SrMgRh (Pnma) was studied in r2SCAN, where its C<sub>44</sub> equals 37.8 GPa, its C<sub>55</sub> equals 23.6 GPa and its C<sub>66</sub> equals 32.3 GPa.
Within r2SCAN, La2Bi2O7 (P21) is found to have a C<sub>11</sub> of 157 GPa, a C<sub>12</sub> of 77.6 GPa, a C<sub>13</sub> of 68.3 GPa, a C<sub>22</sub> of 173 GPa, a C<sub>23</sub> of 88.9 GPa and a C<sub>33</sub> of 163 GPa.
Within r2SCAN, BaCaSi2 (Pmc21) is found to have a C<sub>44</sub> of 18.1 GPa, a C<sub>55</sub> of 39.5 GPa and a C<sub>66</sub> of 27.6 GPa.
Within r2SCAN, NiCu<sub>7</sub> (Fm-3m, no. 225) is found to have a C<sub>11</sub> of 213 GPa, a C<sub>12</sub> of 151 GPa and a C<sub>44</sub> of 100 GPa.
RbC4O2N2H3S (C2/m) was studied in r2SCAN, where its C<sub>11</sub> equals 20.0 GPa, its C<sub>12</sub> equals 5.5 GPa, its C<sub>13</sub> equals 12.0 GPa, its C<sub>22</sub> equals 85.7 GPa, its C<sub>23</sub> equals 14.1 GPa and its C<sub>33</sub> equals 36.0 GPa.
Within r2SCAN, olivine-type Mg<sub>2</sub>GeS<sub>4</sub> is found to have a C<sub>11</sub> of 92.4 GPa, a C<sub>12</sub> of 37.7 GPa, a C<sub>13</sub> of 31.7 GPa, a C<sub>22</sub> of 92.2 GPa, a C<sub>23</sub> of 30.9 GPa and a C<sub>33</sub> of 144 GPa.
Sc<sub>12</sub>Co<sub>6</sub>Te (Im-3, no. 204) was studied in r2SCAN, where its C<sub>11</sub> equals 115 GPa, its C<sub>12</sub> equals 58.8 GPa and its C<sub>44</sub> equals 39.8 GPa.
Cu<sub>3</sub>Ti<sub>2</sub>Ta<sub>2</sub>O<sub>12</sub> (C2/m, no. 12) was studied in r2SCAN, where its C<sub>46</sub> equals 0.0 GPa.
Ca<sub>5</sub>Ag<sub>4</sub>Ga (P4/mmm, no. 123) was studied in r2SCAN, where its C<sub>11</sub> equals 61.8 GPa, its C<sub>12</sub> equals 30.8 GPa, its C<sub>13</sub> equals 31.0 GPa, its C<sub>33</sub> equals 58.0 GPa, its C<sub>44</sub> equals 23.2 GPa and its C<sub>66</sub> equals 25.2 GPa.
Within r2SCAN, La<sub>7</sub>Pd<sub>17</sub>P<sub>12</sub> (C2/m, no. 12) is found to have a C<sub>44</sub> of 45.5 GPa, a C<sub>55</sub> of 54.5 GPa, a C<sub>66</sub> of 46.2 GPa, a C<sub>15</sub> of 8.8 GPa, a C<sub>25</sub> of -0.9 GPa and a C<sub>35</sub> of -6.7 GPa.
Within r2SCAN, Zr<sub>5</sub>CuSb<sub>3</sub> (P6<sub>3</sub>/mcm, no. 193) is found to have a C<sub>11</sub> of 235 GPa, a C<sub>12</sub> of 80.8 GPa, a C<sub>13</sub> of 61.0 GPa, a C<sub>33</sub> of 243 GPa and a C<sub>44</sub> of 61.6 GPa.
LaCoZn (C2/m, no. 12) was studied in r2SCAN, where its C<sub>44</sub> equals 31.1 GPa, its C<sub>55</sub> equals 12.3 GPa, its C<sub>66</sub> equals 39.9 GPa, its C<sub>15</sub> equals 4.0 GPa, its C<sub>25</sub> equals -6.2 GPa and its C<sub>35</sub> equals -5.2 GPa.
RhSb<sub>2</sub>O<sub>6</sub> (P4<sub>2</sub>/mnm, no. 136) was studied in r2SCAN, where its C<sub>11</sub> equals 242 GPa, its C<sub>12</sub> equals 179 GPa, its C<sub>13</sub> equals 151 GPa, its C<sub>33</sub> equals 408 GPa, its C<sub>44</sub> equals 81.7 GPa and its C<sub>66</sub> equals 170 GPa.
Within r2SCAN+U, CoFeCrO<sub>4</sub> (P4<sub>1</sub>22, no. 91) is found to have a C<sub>11</sub> of 299 GPa, a C<sub>12</sub> of 115 GPa, a C<sub>13</sub> of 156 GPa, a C<sub>33</sub> of 256 GPa, a C<sub>44</sub> of 92.5 GPa and a C<sub>66</sub> of 51.0 GPa.
Mg<sub>2</sub>Si<sub>2</sub>As<sub>3</sub>P (C2, no. 5) was studied in r2SCAN, where its C<sub>11</sub> equals 110 GPa, its C<sub>12</sub> equals 54.3 GPa, its C<sub>13</sub> equals 35.3 GPa, its C<sub>22</sub> equals 112 GPa, its C<sub>23</sub> equals 50.0 GPa and its C<sub>33</sub> equals 124 GPa.
Y<sub>4</sub>OsBr<sub>4</sub> (C2/c, no. 15) was studied in r2SCAN+rVV10, where its C<sub>11</sub> equals 52.8 GPa, its C<sub>12</sub> equals 35.4 GPa, its C<sub>13</sub> equals 24.9 GPa, its C<sub>22</sub> equals 59.3 GPa, its C<sub>23</sub> equals 25.8 GPa and its C<sub>33</sub> equals 101 GPa.
Within r2SCAN, RhBi<sub>2</sub> (P2<sub>1</sub>/c, no. 14) is found to have a C<sub>44</sub> of 40.4 GPa, a C<sub>55</sub> of 36.6 GPa, a C<sub>66</sub> of 61.0 GPa, a C<sub>15</sub> of 6.7 GPa, a C<sub>25</sub> of -13.4 GPa and a C<sub>35</sub> of -19.2 GPa.
Within r2SCAN, Y<sub>4</sub>CNSe<sub>2</sub> (P2/m, no. 10) is found to have a C<sub>11</sub> of 203 GPa, a C<sub>12</sub> of 62.0 GPa, a C<sub>13</sub> of 62.6 GPa, a C<sub>22</sub> of 204 GPa, a C<sub>23</sub> of 63.4 GPa and a C<sub>33</sub> of 203 GPa.
barium titanium trisulfide (Cc, no. 9) was studied in r2SCAN, where its C<sub>11</sub> equals 72.3 GPa, its C<sub>12</sub> equals 29.7 GPa, its C<sub>13</sub> equals 15.4 GPa, its C<sub>22</sub> equals 77.5 GPa, its C<sub>23</sub> equals 16.4 GPa and its C<sub>33</sub> equals 117 GPa.
V6ZnGa (Amm2) was studied in r2SCAN, where its C<sub>11</sub> equals 301 GPa, its C<sub>12</sub> equals 122 GPa, its C<sub>13</sub> equals 70.2 GPa, its C<sub>22</sub> equals 219 GPa, its C<sub>23</sub> equals 95.7 GPa and its C<sub>33</sub> equals 276 GPa.
Within r2SCAN+U and HSE06, SrLaMnNbO<sub>6</sub> (Pc, no. 7) is found to have a C<sub>46</sub> of -0.2 GPa.
Within r2SCAN, Ta6Nb3Mo (P21/m) is found to have a C<sub>46</sub> of -7.8 GPa.
Within r2SCAN, holmium cobalt boride (HoCo4B4) (#137) is found to have a C<sub>11</sub> of 443 GPa, a C<sub>12</sub> of 157 GPa, a C<sub>13</sub> of 116 GPa, a C<sub>33</sub> of 488 GPa, a C<sub>44</sub> of 74.1 GPa and a C<sub>66</sub> of 155 GPa.
CaY<sub>2</sub>Pt<sub>3</sub> (P4/mmm, no. 123) was studied in r2SCAN, where its C<sub>11</sub> equals 153 GPa, its C<sub>12</sub> equals 70.3 GPa, its C<sub>13</sub> equals 66.8 GPa, its C<sub>33</sub> equals 143 GPa, its C<sub>44</sub> equals 36.4 GPa and its C<sub>66</sub> equals 40.3 GPa.